Crystal	Symmetry	Case	Method	Result	measured
KBaLaI6	Fdd2	-	r²SCAN	volume per atom 57 Å³ per atom	-
Na₅Pt₃B	P-62m, hexagonal	-	r²SCAN	D_calc 7.76 g/cc; energy above the convex hull of competing phases 202 meV atom⁻¹; cohesive energy of the solid 3.29 eV atom⁻¹; N(EF) 0.27 per eV per atom	-
Hg3TaF6	P-31m	-	r2SCAN+rVV10	calculated band gap Eg 0.0 eV	Hg3TaF6 (phase not stated): band gap 0 eV (a metal, no gap)
lanthanum oxytelluride	I4/mmm, tetragonal	-	LAK	calculated smallest vertical gap minus band gap with the Lebeda–Aschebrock–Kümmel (LAK) functional 0.15 eV	-
rocksalt magnesium sulphide	Fm-3m, cubic	shear strain of +3% between the [110] and [001] directions	HSE06@PBE	calculated band gap Eg 3.7 eV	-
zinc-blende ZnS	F-43m	-	r2SCAN, quasi-harmonic to first order	r²SCAN orientation-averaged coefficient of linear thermal expansion at 300 K 7.2 ppm/K; r²SCAN mean coefficient of linear thermal expansion (CLTE) between 300 and 1000 K 8.1 ppm/K; thermodynamic Gruneisen parameter γth at T = 300 K from the r2SCAN meta-GGA 0.88; αV BT (300 K, r²SCAN) 1.67 MPa/K	linear thermal expansion coefficient 6.7 10⁻⁶/K (cubic), Grüneisen parameter -0.14 (zincblende, low-temperature limit, from thermal expansion)
Cu₃VSe₂S₂	Cmm2, orthorhombic	-	r²SCAN	electron DOS mass 3.581 mₑ; effective electron mass mn* in the direction of lowest mass 1.96 mₑ; heaviest principal electron mass 2.35 mₑ; CB to CB+1 separation ΔE at the CBM k-point 0.28 eV; hole density-of-states effective mass 1.093 mₑ; smallest principal effective mass of holes 0.807 mₑ	-
C₃H₃S₂I	P-1, triclinic	-	HSE06+D3	formation energy per atom 0.1 eV atom⁻¹	-